YTiIr in P4/nmm
functional: DFT (r2SCAN)
reflectance (450 nm): 43 %
reflectance (550 nm): 32 %
reflectance (633 nm): 53 %
reflectance (650 nm): 53 %

orthorhombic AuP2 in Cmmm
functional: DFT (r2SCAN)
reflectance (450 nm): 34 %
reflectance (550 nm): 43 %
reflectance (633 nm): 48 %
reflectance (650 nm): 49 %

calcium-intercalated graphite (CaC6)
functional: DFT (r2SCAN)
reflectance (450 nm): 60 %
reflectance (550 nm): 64 %
reflectance (633 nm): 72 %
reflectance (650 nm): 73 %

orthorhombic Gd2Co2Al in Immm
functional: DFT (r2SCAN)
reflectance (450 nm): 52 %
reflectance (550 nm): 55 %
reflectance (633 nm): 56 %
reflectance (650 nm): 56 %

Pt3Cu3In2 in Pmmm
functional: DFT (r2SCAN)
reflectance (450 nm): 52 %
reflectance (550 nm): 59 %
reflectance (633 nm): 63 %
reflectance (650 nm): 64 %

Chevrel-phase BaMo6S8
functional: DFT (r2SCAN)
reflectance (450 nm): 40 %
reflectance (550 nm): 43 %
reflectance (633 nm): 39 %
reflectance (650 nm): 39 %

Ti2TaNb2B6 in Cmmm
functional: DFT (r2SCAN)
reflectance (450 nm): 45 %
reflectance (550 nm): 48 %
reflectance (633 nm): 50 %
reflectance (650 nm): 51 %

Y6PtSe3S2 in C2/m
functional: DFT (r2SCAN)
reflectance (450 nm): 18 %
reflectance (550 nm): 34 %
reflectance (633 nm): 48 %
reflectance (650 nm): 49 %

orthorhombic LaZn5 in Cmmm
functional: DFT (r2SCAN)
reflectance (450 nm): 67 %
reflectance (550 nm): 71 %
reflectance (633 nm): 72 %
reflectance (650 nm): 72 %

tetragonal Mg4Zn3In in P4/mmm
functional: DFT (r2SCAN)
reflectance (450 nm): 81 %
reflectance (550 nm): 71 %
reflectance (633 nm): 83 %
reflectance (650 nm): 87 %

tetragonal Ti2RuZn in P4/mmm
functional: DFT (r2SCAN)
reflectance (450 nm): 49 %
reflectance (550 nm): 54 %
reflectance (633 nm): 58 %
reflectance (650 nm): 58 %

tetragonal Sr2Zn3In4Al in P-4m2
functional: DFT (r2SCAN)
reflectance (450 nm): 59 %
reflectance (550 nm): 56 %
reflectance (633 nm): 61 %
reflectance (650 nm): 61 %

BaPd2Ga2Al in Cmcm
functional: DFT (r2SCAN)
reflectance (450 nm): 52 %
reflectance (550 nm): 52 %
reflectance (633 nm): 56 %
reflectance (650 nm): 56 %

orthorhombic Th3Ni4Si4 in Immm
functional: DFT (r2SCAN)
reflectance (450 nm): 47 %
reflectance (550 nm): 48 %
reflectance (633 nm): 47 %
reflectance (650 nm): 47 %

monoclinic Ca4RhAu in C2/c
functional: DFT (r2SCAN)
reflectance (450 nm): 49 %
reflectance (550 nm): 57 %
reflectance (633 nm): 60 %
reflectance (650 nm): 60 %

monoclinic Pd8InGa2 in C2/m
functional: DFT (r2SCAN)
reflectance (450 nm): 53 %
reflectance (550 nm): 58 %
reflectance (633 nm): 61 %
reflectance (650 nm): 61 %

cubic ScMgAuAl in F-43m
functional: DFT (r2SCAN)
reflectance (450 nm): 46 %
reflectance (550 nm): 39 %
reflectance (633 nm): 51 %
reflectance (650 nm): 52 %

orthorhombic Y2PtAg3 in Pmm2
functional: DFT (r2SCAN)
reflectance (450 nm): 42 %
reflectance (550 nm): 57 %
reflectance (633 nm): 66 %
reflectance (650 nm): 67 %

trigonal HfZrC in P3m1
functional: DFT (r2SCAN)
reflectance (450 nm): 36 %
reflectance (550 nm): 33 %
reflectance (633 nm): 46 %
reflectance (650 nm): 45 %

hexagonal YRhAg in P63/mmc
functional: DFT (r2SCAN)
reflectance (450 nm): 58 %
reflectance (550 nm): 57 %
reflectance (633 nm): 56 %
reflectance (650 nm): 56 %

rhombohedral BaY2Rh9 in R-3m
functional: DFT (r2SCAN)
reflectance (450 nm): 58 %
reflectance (550 nm): 67 %
reflectance (633 nm): 69 %
reflectance (650 nm): 69 %

monoclinic Ag5Ga2 in C2/c
functional: DFT (r2SCAN)
reflectance (450 nm): 73 %
reflectance (550 nm): 75 %
reflectance (633 nm): 76 %
reflectance (650 nm): 76 %

tetragonal YPd5Al in P4/mmm
functional: DFT (r2SCAN)
reflectance (450 nm): 53 %
reflectance (550 nm): 53 %
reflectance (633 nm): 51 %
reflectance (650 nm): 50 %

rhombohedral La2Ni2Zn15 in R-3m
functional: DFT (r2SCAN)
reflectance (450 nm): 60 %
reflectance (550 nm): 64 %
reflectance (633 nm): 63 %
reflectance (650 nm): 63 %